First-principles data

| Formula | Symmetry | Theory | Result |
|---|---|---|---|
| Sn$_2$S$_5$ | #12 | PET-MAD-S 1.6 (machine-learned potential) | unit-cell volume (Z = 2) 393.8 Å³ |
| Ba$_2$SrZr$_3$O$_9$ | #25 | SevenNet-0 (machine-learned potential) | unit-cell volume 228.4 Å³; number of atoms in the cell 15; volume per atom 15.22 Å³ |